## tetragonal Bi1 O8 Tb1 V2 (I-4m2)
DFT-HSE06 results
remark: 4f moments left out
net magnetization: 0.0 μB/atom

## a-Ti<sub>13.4</sub>Zr<sub>9.9</sub>Y<sub>7.4</sub>Lu<sub>4.6</sub>O<sub>64.7</sub>
r2SCAN+rVV10 results
remark: a learned potential made the glass; this method failed its lab check; its conductivities tend to be low
κ<sub>AF</sub> at 600 K: 1.14 W/m-K

## monoclinic Ag1 Mn1 O2 (P2/c)
DFT-PBEsol results
ρ: 6.828 g/cm³
average nearest-neighbor distance ⟨d<sub>NN</sub>⟩: 2.009 Å
cell parameter a: 2.832 Å
lattice constant b: 8.995 Å
unit-cell parameter c: 4.670 Å
conventional-cell β: 127.2 deg

## hexagonal Cu1 La3 S7 Si1 (P6<sub>3</sub>), La-on-Cu antisite defect, in the growth that favours it most
r2SCAN with HSE06 band edges results
remark: further charges may be stable
formation energy with the Fermi level at midgap: 2.00 eV

## monoclinic ordered Mg<sub>0.75</sub>Cd<sub>0.125</sub>Zn<sub>0.125</sub>O (C2/m), neutral O vacancy (site 3 of 4), 32-atom cell, from the pure elements
BEEF-vdW results
remark: doubtful: it includes the strain energy of another functional's geometry
formation energy: 4.3 eV

## chloromagnesite (MgCl<sub>2</sub>)
r2SCAN+rVV10 results
avg. Bader charge (Mg): 1.74 e
avg. Bader charge (Cl): -0.87 e

## TiCu2Al on CdS(000-1)
r2SCAN with HSE06 band edges results
remark: this method failed its lab check
Schottky barrier Φ<sub>n</sub>: 0.52 eV
Schottky barrier Φ<sub>p</sub>: 1.65 eV

## C7H5N (Pc)
r2SCAN+rVV10 shifted to the HSE06 gap results
refractive index extrapolated to infinite wavelength: 1.84
electronic part of the relative permittivity (ε<sub>el</sub>): 3.37
refractive index at 589 nm: 1.90
Δn(λ → ∞): 0.423
optical birefringence at 589 nm: 0.480
Abbe coefficient: 18

## Gd2GaSbO7 (Imma)
DFT-r2SCAN results
avg. Bader charge (Gd): 2.19 e
avg. Bader charge (Ga): 2.01 e
avg. Bader charge (Sb): 3.07 e
avg. Bader charge (O): -1.35 e

## Sr2MnSi2O7 (P-421m)
r2SCAN+U results
net magnetization: 0.0 μB/atom

## trigonal Ca1 O6 Si1 Te1 (P312)
DFT-r2SCAN results
mean on-site force constant Φ<sub>ii</sub> of Ca: 115 N/m
mean on-site force constant Φ<sub>ii</sub> of Si: 464 N/m
mean on-site force constant Φ<sub>ii</sub> of Te: 832 N/m
mean on-site force constant Φ<sub>ii</sub> of O: 284 N/m

## monoclinic Ag1 Ca1 Sn3 (Cm)
DFT-r2SCAN results
position of the reflectivity dip: 550 nm
dip reflectance: 57 %

## orthorhombic Mo2 Si5 Ti4 (Ibam)
DFT-r2SCAN results
real part of the relative permittivity at 633 nm: 7.9
dielectric loss factor ε″ at 633 nm wavelength: 20

## tetragonal K2 Np1 O4(001) surface (I4/mmm)
the study of adsorption in HSE06+D4 (starting from r2SCAN's structures) results
ΔE<sub>ads</sub> of H (HSE06-D4): -0.17 eV

## orthorhombic S3 Sn1 Sr1 (Pnma)
DFT-r2SCAN results
ΔE(VB1–VB2): 0.00 eV

## Ag2Al2Se3S (C2)
DFT-r2SCAN results
occupied S 3p band center relative to the valence band maximum: -3.26 eV